DFT results

formula & space group & theory & remark & magnetic moment [μB/formula unit] \\
\hline
Cu3SF & Pnma & r²SCAN+rVV10 & - & 0.00 \\
Co2Ni8Ge & C2/m & r2SCAN & - & 8.26 \\
BSe (boron monoselenide) & R-3m & r²SCAN+D4 & - & 0.00 \\
Ir6FeV & P4/mmm & r2SCAN & - & 0.00 \\
Cr2S3 (chromic sulfide) & R-3 & PBEsol+U & - & 0.00 \\
Al2O4 & C2/m & HSE06 & - & 0.00 \\
Li2B3N3Te & P321 & r²SCAN+rVV10 & - & 0.00 \\
D03 Co3Fe & - & r2SCAN & - & 8.58 \\
AlBa3O4F & Pnma & r2SCAN & - & 0.00 \\
TiN (titanium(III) nitride) & F-43m & r2SCAN & - & 0.00 \\
Zn2Pd2Sr3P4 & P-3m1 & r2SCAN & - & 0.00 \\
La2MnO2 & I4/mmm & r2SCAN & not the ground state; doubtful: it relaxed to a cell whose proportions differ from the given one's by over 8% & 5.9 \\